DFT results

r²SCAN gives As2BiO8Sm in I-4 a volume of the unit cell of 299.3 Å³ and a number of atoms in the cell of 24. SevenNet-0 (machine-learned potential) gives CrSn2 in P6222 a volume of the unit cell (9 atoms) of 198.8 Å³. HSE12s gives Nb8Re in I4/mmm a volume of the unit cell of 312.4 Å³ and a number of formula units Z of 2. PBEsol gives Ba2InSnAs in P21/m a volume of the unit cell (Z = 2) of 337.7 Å³. PBEsol gives Cd2Hg3Te5 in Imm2 a volume of the unit cell of 687.5 Å³, a number of formula units Z of 2 and a volume per atom of 34.38 Å³. r²SCAN predicts that Ta6C3N in R3 has a volume of the unit cell (hexagonal axes, 30 atoms) of 379.5 Å³. r²SCAN predicts that Be3CdSe2Te2 in Fmm2 has a volume of the unit cell (Z = 4) of 719.8 Å³. PBEsol predicts that Ti3Mn5In in Imm2 has a volume of the unit cell of 233.1 Å³ and a number of atoms in the cell of 18. PBEsol gives G-phase Al12Mn a volume of the unit cell of 409.0 Å³ and a number of atoms in the cell of 26. PBEsol predicts that Co3Ir3Ti2 in R-3m has a volume of the unit cell (hexagonal axes, Z = 3) of 306.2 Å³. HSE06 gives Ba2Cd4GeSi3Sr2 in I4mm a volume of the unit cell (24 atoms) of 658.1 Å³. PBE gives AuNa2 in I4/mcm a volume of the unit cell (12 atoms) of 308.3 Å³. WC predicts that ClIO2Y2 in P4mm has a volume of the unit cell of 122.5 Å³ and a number of formula units Z of 1. HISS gives B2Ga2Nb3Ta in Cm a volume of the unit cell of 237.3 Å³ and a number of atoms in the cell of 16. PET-MAD-S 1.6 (machine-learned potential) gives SiC in Imm2 a volume of the unit cell (Z = 6) of 128.7 Å³. BLYP predicts that C2InPTi4 in P-6m2 has a volume of the unit cell (Z = 1) of 116.4 Å³.